First-principles data

BLYP run on delta-TiH2 (Fm-3m) finished: unit cell volume (Z = 4) = 89.57 Å³